Formula & Symmetry & System & Theory & Remark & Result \\
\hline
tetragonal CdZnTe$_{2}$ (100) [zincblende (110)]/cubic gallium nitride (110) heterostructure & - & - & r2SCAN+rVV10 with HSE06 band edges & - & valence offset (film less substrate) 1.30 eV; conduction offset (film less substrate) -0.18 eV \\
Al$_{2}$CaO$_{4}$ & No. 11 & - & HSE & - & calculated band gap 6.92 eV \\
NiSiSe3 & C2/m & - & r2SCAN+rVV10 & - & energy of formation -0.40 eV per atom \\
interface of In$_{0.75}$Al$_{0.0625}$Ga$_{0.1875}$P with indium phosphide, pseudomorphic on InP(110) & - & - & HSE06 + SOC & - & electron barrier from the first layer into the second -0.026 eV; hole barrier from the first layer into the second 0.049 eV; calculated first layer's gap 1.362 eV; calculated second layer's gap 1.384 eV \\
CdSr$_{2}$B$_{2}$O$_{6}$ & No. 12 & - & SCAN+rVV10 & - & mean electron mass 0.46 electron masses \\
C11b NbSi2 & I4/mmm & - & r²SCAN & - & net moment 0.00 μB per atom \\
Na3Sr2UTe6 & C2/m & - & r2SCAN+rVV10 & - & largest spin moment within a sphere 1.71 μB \\
Co$_{8}$MnTi$_{2}$Hf & No. 160 & - & r²SCAN & metallic, and in good metals electrons carry most of the heat & bulk over shear modulus 2.57; longitudinal sound speed 5.56 km/s; transverse sound speed 2.82 km/s; mean sound speed 3.16 km/s; Debye temperature 404 K; minimum lattice thermal conductivity 1.1 W/(m K) \\
LiFe3Mo2O8 & C2/m & - & r2SCAN+U & - & bulk modulus 169 GPa \\
Rh$_{3}$NiV$_{2}$ & No. 65 & - & r²SCAN & - & permittivity at 633 nm (ε1) -8.2; permittivity at 633 nm (ε2) 49 \\
Sn$_{2}$AuAgSr & No. 119 & - & r²SCAN & - & states at the Fermi level 0.31 per eV per atom \\
amorphous aluminum boron silicon barium oxynitride (B/(Al+B+Si+Ba) = 0.31, Si/(Al+B+Si+Ba) = 0.18, Ba/(Al+B+Si+Ba) = 0.08, N/(N+O) = 0.34) & - & - & r2SCAN+rVV10 & a learned potential made the glass & mean Born charge (Al) 2.73 e; mean Born charge (B) 1.96 e; mean Born charge (Ba) 2.68 e; mean Born charge (N) -2.12 e; mean Born charge (O) -1.85 e; mean Born charge (Si) 3.19 e \\
MgFeGe & P4/nmm & - & r2SCAN+DMFT at 600 K with a fixed double counting, paramagnetic, from the conductivity under 0.5 eV & - & plasma energy of the conductivity under 0.5 eV by DMFT 2.96 eV \\
AlYO$_{3}$ & No. 167 & +2.4% biaxial strain in the (0001) plane & GLLB-SC & - & calculated smallest direct gap 8.158 eV \\
TaZr$_{5}$N$_{6}$ & No. 12 & - & r²SCAN & metallic, and in good metals electrons carry most of the heat & electronic thermal conductivity by Wiedemann Franz at 300 K 27 W/(m K); bulk over shear modulus 1.83; longitudinal sound speed 7.51 km/s; transverse sound speed 4.22 km/s; mean sound speed 4.70 km/s; Debye temperature 615 K; minimum lattice thermal conductivity 1.7 W/(m K) \\
AlGaO$_{3}$ & No. 155 & n-type conduction & r2SCAN + SOC & - & Seebeck coefficient at 300 K (doping 1e+18 per cm³) -355 μV/K; Seebeck coefficient at 300 K (doping 1e+19 per cm³) -170 μV/K; Seebeck coefficient at 300 K (doping 1e+20 per cm³) -48 μV/K \\
Ni2FeSbO6 & R3 & - & r2SCAN+U & - & bulk over shear modulus 2.14; longitudinal sound speed 7.22 km/s; transverse sound speed 3.87 km/s; mean sound speed 4.33 km/s; Debye temperature 588 K; minimum lattice thermal conductivity 1.7 W/(m K) \\
Ti$_{4}$GeSi$_{3}$ & No. 11 & - & r²SCAN & - & elastic constant (C11) 310 GPa; elastic constant (C12) 79.2 GPa; elastic constant (C13) 80.7 GPa; elastic constant (C22) 276 GPa; elastic constant (C23) 113 GPa; elastic constant (C33) 226 GPa \\
Pt$_{3}$HfS$_{8}$ & No. 164 & -3% biaxial strain in the (0001) plane & HSE06+D3(BJ) & - & calculated band gap 0.62 eV \\
Zn$_{2}$Au$_{8}$Mg & No. 12 & - & r²SCAN & - & field gradient Vzz (Mg) -0.66 ×10²¹ V/m²; field gradient's asymmetry (Mg) 0.49; quadrupole coupling size (Mg) 3.19 MHz; highest NQR line (Mg) 0.917 MHz; field gradient Vzz (Zn) 2.29 ×10²¹ V/m²; field gradient's asymmetry (Zn) 0.68 \\
GaFeSc & No. 38 & - & r²SCAN & - & energy of formation -0.42 eV per atom \\
InCu$_{2}$Sm & No. 225 & - & r²SCAN & - & plasma frequency 4.73 eV; rms Fermi velocity 7.06 ×10⁵ m/s; resistivity times mean free path 16.1 ×10⁻¹⁶ Ω m² \\
YSrCsBr$_{6}$ & No. 163 & - & r2SCAN+rVV10 & - & mean Bader basin volume (Cs) 40.7 Å³; mean Bader basin volume (Sr) 19.7 Å³; mean Bader basin volume (Y) 14.8 Å³; mean Bader basin volume (Br) 45.1 Å³ \\
orthorhombic WO$_{3}$ & No. 60 & - & HSE & - & longest distance from O to its first shell of neighbours 2.033 Å \\
PaSe$_{2}$O$_{6}$F & No. 15 & - & HSE & - & calculated band gap 4.37 eV \\
InHf$_{2}$B & No. 194 & - & r²SCAN & - & states at the Fermi level 0.48 per eV per atom \\
In$_{2}$KClBr$_{2}$(110) slab & No. 139 & 6.4 Å film & HSE & - & calculated band gap 3.36 eV \\
GaAlInB2N5 & Cm & - & GGA-PBEsol & doubtful: the cell and its end members may not have kept one structure & energy of mixing from GaAl2B2N5 and GaIn2B2N5 in the Cm structure 35.31 meV/atom \\
Co$_{2}$Ca$_{3}$Ge$_{3}$O$_{12}$ & No. 230 & - & r2SCAN+U & - & calculated least direct gap 1.83 eV \\
Ac3InS6 & Cmc21 & temperature: 300, mass of: S, mass: 202.0 & Boltzmann equation in r2SCAN+rVV10, with S's mass set to 202 & - & mean lattice thermal conductivity at 300 K by the Boltzmann equation in r2SCAN, with one element's mass changed 1.66 W/(m K); lattice thermal conductivity in its best direction at 300 K by the Boltzmann equation in r2SCAN, with one element's mass changed 1.96 W/(m K); lattice thermal conductivity in its worst direction at 300 K by the Boltzmann equation in r2SCAN, with one element's mass changed 1.41 W/(m K); ratio of the best direction's lattice thermal conductivity to the worst's at 300 K by the Boltzmann equation in r2SCAN, with one element's mass changed 1.39; mean lattice thermal conductivity with one isotope of each element at 300 K by the Boltzmann equation in r2SCAN, with one element's mass changed 1.67 W/(m K); mean width of the phonons, as a share of their frequency, at 300 K by the Boltzmann equation in r2SCAN, with one element's mass changed 1.26 % \\
ThBaBr$_{6}$ & No. 51 & Ba self-interstitial (Ba$_{i}$), in the growth that favours it most & r2SCAN+rVV10 with HSE06 band edges & further charges may be stable & formation energy with Fermi level at valence band top (charge +2) -3.72 eV; formation energy with Fermi level at valence band top (charge +1) -0.69 eV \\
C$_{8}$H$_{11}$NO$_{3}$S$_{2}$ & No. 2 & - & r2SCAN+rVV10 shifted to the HSE06 gap & - & refractive index at 589 nm (at 35° from b) 1.63; refractive index at 589 nm (at 52° from c) 1.82; refractive index at 589 nm (at 7° from a) 2.05 \\